Rb₂AcUS₄ (space group P2/m, no. 10) by r2SCAN+rVV10 => effective mass of holes in the b direction 0.76 m₀, hole effective mass along a 24 m₀
Ca₂Pd₂GaAl (space group Ibam, no. 72) by r²SCAN => electric field gradient V_zz at Al 0.78 ×10²¹ V/m², (V_xx − V_yy)/V_zz at the Al site 0.79, Al quadrupolar coupling magnitude 2.77 MHz, max. NQR freq. (Al) 0.759 MHz
Co₄Ni₇Rh (space group P1̄, no. 2) by r2SCAN with spin–orbit coupling => spin magnetization μ₀M 1.21 T
bixbyite In2O3 (space group Ia-3), Al on In's site next to C on O's site by HSE (remark: Al_In–C_O(+6) may not be converged) => magnetic moment (q = +6) 0 Bohr magnetons
ZrCu₃Al₂ (space group P6/mmm, no. 191) by r²SCAN => real permittivity ε′ at 633 nm -2.4, imaginary dielectric function ε_2(633 nm) 13
ordered Si₀.₅Sn₀.₅ (space group P4₁22, no. 91), +1.8% shear strain between [100] and [001] by PET-OMAD-S (machine-learned potential) => energy difference ΔE with respect to the unstrained lattice 0.933 meV per atom, shear stress τ 0.608 GPa
Ni₃Ge₂ (space group Cmcm, no. 63) by r²SCAN (remark: metallic, and in good metals electrons carry most of the heat) => K/G 2.72, longitudinal sound velocity 5.45 km/s, transverse wave speed c_T 2.71 km/s, Debye velocity 3.04 km/s, θ_Debye 387 K, κ_ph,min 1.1 W/(m K)
cubic ZrO₂ (111) with a LiRhO₂ (0001) overlayer by r2SCAN+rVV10 with HSE06 band edges => valence band offset (LiRhO₂ relative to ZrO₂) 3.43 eV, conduction band offset (LiRhO₂ relative to ZrO₂) 1.82 eV
quartz (SiO₂) (space group P3₂21, no. 154), pair made of a Ga dopant on a Si site and a Zr dopant on a Si site by PBE0 => (0/−) level relative to the valence band maximum 2.05 eV
Nb3AsTe3 (space group P63/m) by r²SCAN => bulk modulus K 72 GPa
BaZnSb2 (space group P4/nmm) by r2SCAN+rVV10 => theoretical band gap E_g 0.00 eV
Ca₂Pt₄Al₃Sn (space group P4̄m2, no. 115) by r²SCAN => lightness (L*) 82, redness (a*) 2, CIELAB b* (+ yellow, − blue) 1, C* (CIELAB color) 2
HfNb₄In (space group Cmmm, no. 65) by r²SCAN => Fermi-level DOS including spin-orbit effects 0.70 per eV per atom
Ca₃Cr₂Si₃O₁₂ (space group Ia3̄d, no. 230) by r2SCAN+U shifted to the HSE06 gap => absorption threshold for vertical transitions at α = 10 μm⁻¹ 5.53 eV, absorption coefficient at 589 nm from direct transitions 0.00 per μm, limiting efficiency of a 0.5-micrometre-thick solar cell based on the direct absorption spectrum 0.0 %
Ti₂Mn₂C₃ (space group C2/m, no. 12) by r²SCAN => electric field gradient V_zz at Ti 4.74 ×10²¹ V/m², (V_xx − V_yy)/V_zz at the Ti site 0.13, Ti quadrupolar coupling magnitude 28.3 MHz, max. NQR freq. (Ti) 6.06 MHz, electric field gradient V_zz at Mn -4.19 ×10²¹ V/m², (V_xx − V_yy)/V_zz at the Mn site 0.11
Ti₂Re₂S₇Te (space group Pm, no. 6) by rev-vdW-DF2 => electronic density of states near the Fermi level (within about 0.4 eV) 0.318 states/eV per atom
La3SnC (space group P-1) by r²SCAN => ΔH_f -0.55 eV/atom
NaBa₃Pu₂O₉ (space group Cm, no. 8) by r²SCAN => spacing between the uppermost valence band and the next one of like spin 0.01 eV
CsTbZnSe₃ (space group Cmcm, no. 63), F dopant on a Se site, site 8f at 0 0.38 0.56 by r2SCAN+rVV10 with HSE06 band edges (remark: 4f levels left out) => (+/−) level relative to the valence band maximum 2.08 eV, (+/−) level's depth below the conduction band minimum 0.91 eV
InGa₂Al₂N₅ (space group R3m, no. 160) by PET-OMat-S (machine-learned potential) => C44 80.89 GPa, polycrystalline Poisson's ratio ν (Hill average) 0.254, H_V (empirical estimate) 14.41 GPa, speed of sound (longitudinal, polycrystalline) 7.472 km/s, transverse sound velocity v_t of the polycrystalline aggregate 4.292 km/s, Debye temperature from elastic constants 617.8 K
junction between Zn₀.₃₇₅Cd₀.₆₂₅S₀.₀₆₂₅Se₀.₉₃₇₅ and AlAs₀.₅Sb₀.₅, strained to InP (110) by HSE06 with spin–orbit coupling (remark: this method failed a lab check: barrier for electrons) => conduction band offset (AlAs₀.₅Sb₀.₅ relative to Zn₀.₃₇₅Cd₀.₆₂₅S₀.₀₆₂₅Se₀.₉₃₇₅) 0.860 eV
KBe2ScF8 (space group C2/m) by r²SCAN => conduction-band density-of-states effective mass 23 m₀, N_c at room temperature 2.7e+21 cm⁻³, CB1–CB2 separation 0.02 eV, effective hole mass 23 m₀, hole density-of-states effective mass 25 m₀, effective valence band density of states (300 K) 3.1e+21 cm⁻³
BaHf(PO4)2 (space group C2/m), interstitial Ba by r2SCAN with HSE06 band edges (remark: further charges may be stable) => (2+/+) level relative to the valence band maximum 5.37 eV, (2+/+) level's depth below the conduction band minimum 1.46 eV
ordered BaIn₁.₅Ga₂.₅ (space group P4̄m2, no. 115) by r²SCAN => ΔH_f -0.48 eV/atom
ordered Sr₃Sb₀.₅P₁.₅ (space group P2₁/m, no. 11) by r2SCAN+rVV10 => pressure derivative of the band gap 35.8 meV/GPa, theoretical ∂E_g/∂(ln V) -1.35 eV, theoretical direct band gap deformation potential ∂E_g,dir/∂ln V -1.35 eV, bulk modulus B 37.6 GPa
Nb₁₂SnSb₃ (space group Pmmm, no. 47) by r²SCAN => mean Nb Bader volume 17.0 Å³, mean Sn Bader volume 22.2 Å³, mean Sb Bader volume 23.2 Å³
Hg3(BO3)2 (space group R-3c) by r2SCAN+rVV10 => m_h (∥ ab) 2.7 m₀, c-axis hole effective mass 6.3 m₀
AgCuHgGeS₄ (space group I4̄, no. 82) by r²SCAN => Ag root mean square displacement (1D RMSD) at 298 K 0.169 Å, Cu root mean square displacement (1D RMSD) at 298 K 0.139 Å, Hg root mean square displacement (1D RMSD) at 298 K 0.159 Å, Ge root mean square displacement (1D RMSD) at 298 K 0.095 Å, S root mean square displacement (1D RMSD) at 298 K 0.113 Å
Ag₂TeSeS₂ (010) surface (space group Cc, no. 9), S termination above Ag by r2SCAN+rVV10 => average surface stress (f_xx + f_yy)/2 (positive in tension) -0.1 N/m
Y3GaS6 (space group Cmc21) by r²SCAN => ρ 3.83 g cm⁻³, formation energy with respect to competing phases -7 meV per atom, E_coh 5.30 eV/atom
Sr5Ga4 (space group C2/m) by r²SCAN => bulk modulus K 26 GPa
SrLiO₂ (space group P4/mmm, no. 123), on the lattice of SrAgO2 by r2SCAN+D3(BJ)-ATM (remark: doubtful) => intraband plasma frequency ω_p (E ∥ c) 1.169 eV, ρ_0λ along c 49.32 10⁻¹⁶ Ω m²